compound; symmetry; functional; hole mass (in the ab plane) [m_e]; hole mass (along c) [m_e]
GaInNa2F6; R3; r²SCAN; 3.7; 7.8